Calculated properties

[r²SCAN] BeB2C2 in Pmmn, orthorhombic: theoretical smallest direct gap = 0.97 eV
[r²SCAN] Pd4Y in I4/m, tetragonal: K0 = 139 GPa
[HSE] CaCuZn in Imma: D(E) averaged from about 0.2 eV below to about 0.2 eV above EF = 0.490 states/eV per atom
[r²SCAN] Pd2Ni2TiHf2As4 in Pm, monoclinic: minimum Ni–As interatomic distance = 2.39 Å, minimum Pd–As interatomic distance = 2.45 Å, minimum Ti–As interatomic distance = 2.51 Å, minimum Hf–As interatomic distance = 2.70 Å
[r²SCAN] RuMnNbSi in F-43m, cubic: imaginary dielectric function ε2 (interband only) at 3 eV = 27, imaginary dielectric function ε2 (interband only) at 5 eV = 17
[Boltzmann equation in r2SCAN] BiCa2F in P21/c, monoclinic: ratio of coherence conductivity κc to total lattice thermal conductivity κL at 300 K (BTE with the r2SCAN functional) = 13.98 %, lattice thermal conductivity anisotropy ratio κ_max/κ_min at 300 K (BTE, r2SCAN) = 1.28, smallest principal value of the lattice thermal conductivity tensor at 300 K from the Boltzmann transport equation with r²SCAN = 1.15 W/(m K), ⟨Γ/ω⟩ (phonon BTE, r2SCAN, 300 K) = 4.13 %, average lattice thermal conductivity at 300 K from the Boltzmann transport equation with r2SCAN = 1.31 W/(m K)
[GGA-PBEsol] SnLa2O2 in I4/mmm, tetragonal: theoretical band gap = 0.00 eV
[HSE] C2H4O in P21/c, monoclinic: theoretical band gap = 7.39 eV
[r²SCAN] Al2EuGe in Pnma, orthorhombic: electronic DOS at the Fermi energy = 0.13 per eV per atom
[r2SCAN+rVV10] Pd3S(110)/Cu3VSe4(110) junction (remark: this method failed a lab check: work of separation): work of separation W_sep = 1.65 J/m2
[r2SCAN with spin–orbit coupling] kotoite-type cadmium orthoborate, electron transport: thermoelectric power at 600 K and a carrier density of 1e+18 cm⁻³ = -458 uV/K, thermoelectric power at 600 K and a carrier density of 1e+19 cm⁻³ = -264 uV/K, thermoelectric power at 600 K and a carrier density of 1e+20 cm⁻³ = -100 uV/K
[r²SCAN] IrRuF6 in R-3, rhombohedral: K0 = 60 GPa
[GGA-PBEsol] Sn2NiAg4Au in Amm2, orthorhombic, constrained to the AuCu4NiSn2 lattice: D(E) averaged from about 0.2 eV below to about 0.2 eV above EF = 0.345 states/eV per atom
[GGA-PBEsol] Ta6O in C2/m, monoclinic, P = 5 GPa: lowest zone-center optical phonon frequency (negative if imaginary) = 95.76 cm-1
[HISS] GaFe in Pm-3m, cubic (remark: doubtful: the run may have ended in a false, metastable or unconverged electronic or spin state; without LO-TO splitting): highest optical phonon frequency at Γ = 213 cm-1
[r2SCAN+U] V4BaO9 in P2/c, monoclinic, temperature: 300 K: phonon frequency below which 50% of the heat is carried = 54 cm-1, phonon frequency below which 90% of the heat is carried = 215 cm-1
[r²SCAN] monoclinic zirconia, Mg-on-Zr substitution neighboring a vacant O site: acceptor ionization energy (0/1-) = 3.54 eV, ε(1-/2-) − Ev = 4.16 eV
[r2SCAN+U] infinite-layer FeSrO2: Δa/a0 in percent at a ΔV/V0 of 1% = 0.21, per cent change in c-axis length for a unit-cell volume change of 1 per cent = 0.57
[r2SCAN with spin–orbit coupling] KHf2As3O12 in R-3c, rhombohedral: r2SCAN band gap with spin-orbit coupling = 5.07 eV
[r²SCAN] Sn3Au2Ba2 in Cmcm, orthorhombic: average Bader charge of Ba = 1.26 e, average Bader charge of Au = -0.76 e, average Bader charge of Sn = -0.33 e
[r²SCAN] MgAgAuAl in F-43m (remark: metallic, and in good metals electrons carry most of the heat): K/μ = 3.06, longitudinal wave velocity = 4.12 km s⁻¹, shear wave velocity = 1.97 km s⁻¹, Debye sound velocity vD = 2.21 km s⁻¹, ΘD = 258 K, minimum phonon thermal conductivity = 0.69 W/(m K)
[r²SCAN] L12 Cu3Al in Pm-3m: Re(ε) at 633 nm = -9.2, ε2 at 633 nm = 1.8
[G0W0@r2SCAN] InRh3Mg3 in R-3m, rhombohedral: G0W0 quasiparticle lifetime of electrons 2 eV above the Fermi level = 8.1 fs, G0W0 electron inelastic mean free path at 2 eV = 6.1 nm, G0W0 electron inelastic mean free path at 5 eV = 1.3 nm, G0W0 quasiparticle lifetime of holes 2 eV below the Fermi level = 4.4 fs, hole IMFP at 2 eV (G0W0) = 0.9 nm
[r2SCAN+rVV10] AlGaSb2 in I-42d, tetragonal: E_hull = 3 meV atom⁻¹, cohesive energy (E_coh) = 3.31 eV atom⁻¹, density = 4.90 g/cm3, ΔHf (incl. SOC) = -0.217 eV atom⁻¹